| compound | space group | system | theory | vacuum work function [eV] |
|---|---|---|---|---|
| AgNiSc2 | P4/mmm | (110) slab, t_film = 4.5 Å | DFT-LDA | 3.48 |
| Zr2Ti3C2N3 | C2/m | (100) slab, t_film = 9.0 Å | DFT (r2SCAN) | 3.95 |